DFT results

Y3ZnAl2 in P4/mmm, tetragonal by r2SCAN => states at the Fermi level 0.46 per eV per atom
Sr2Rh3CuSn4 in P-4m2, tetragonal by r2SCAN => interband ε2 (3 eV) 6.6, interband ε2 (5 eV) 6.4
OsOBr2 in Immm, orthorhombic, in the OsOCl2 lattice by r2SCAN+D3(BJ) => lowest optical phonon at the zone centre (negative if imaginary) 102.5 cm⁻¹
C12H21NO3S in P21, monoclinic by r2SCAN+rVV10 => volume 8.6 Å³/atom
BaSrBiFeO6 in F-43m by r2SCAN+U => mean Bader charge (Ba) 1.58 e, mean Bader charge (Sr) 1.65 e, mean Bader charge (Bi) 2.56 e, mean Bader charge (Fe) 1.96 e, mean Bader charge (O) -1.29 e
ThNBr in P4/nmm, tetragonal, under biaxial strain of -1.5% in the (001) plane, other dimensions fixed by M05 => calculated band gap 4.72 eV
V2Sn in I4/mmm, +4.5% biaxial strain in the (001) plane by LDA => density of states within about 0.2 eV of the Fermi level 0.627 states/eV per atom, mean Fermi velocity 2.875 10⁵ m/s
Ba2HfZrN4 in P4mm, tetragonal by r2SCAN => strongest infrared line 398 cm-1, strongest infrared line's intensity 7116 km/mol, total infrared intensity 12427 km/mol, highest polar longitudinal frequency 746 cm-1
WC-type NbN in P-6m2, hexagonal by r2SCAN => net magnetic moment 0.00 μB/atom
CuAuAl2Te4 in I-4, tetragonal by r2SCAN+rVV10 => rms displacement along one axis at 0 K (Cu) 0.053 Å, rms displacement along one axis at 0 K (Au) 0.047 Å, rms displacement along one axis at 0 K (Al) 0.055 Å, rms displacement along one axis at 0 K (Te) 0.040 Å
Ta3N5 in Cmcm by B3LYP => highest phonon at Γ with LO-TO splitting 957 cm⁻¹
ScHfN2 in P63/mmc by r2SCAN => reflectance (450 nm) 17 %, reflectance (550 nm) 30 %, reflectance (633 nm) 45 %, reflectance (650 nm) 47 %
ζ-Mn2N by r2SCAN => thermal pressure at 300 K (a) 3.9 MPa/K, thermal pressure at 300 K (b) 3.8 MPa/K, thermal pressure at 300 K (c) 5.0 MPa/K
BaMn3Ge2 in P63/mmc, hexagonal by r2SCAN => states at the Fermi level per eV per atom of its element (Ba 5d) 0.32, states at the Fermi level per eV per atom of its element (Mn 3d) 0.28, states at the Fermi level per eV per atom of its element (Ge 4s) 0.009, states at the Fermi level per eV per atom of its element (Ge 4p) 0.28
ZrCo2SiC in Cmcm, orthorhombic by r2SCAN => field gradient Vzz (Zr) 4.44 ×10²¹ V/m², field gradient's asymmetry (Zr) 0.23, quadrupole coupling size (Zr) 18.9 MHz, highest NQR line (Zr) 5.61 MHz, field gradient Vzz (Co) 3.64 ×10²¹ V/m², field gradient's asymmetry (Co) 0.03
FePtNi14 in Amm2, orthorhombic, (100) in-plane biaxial strain of -0.75% by HISS => calculated band gap 0.00 eV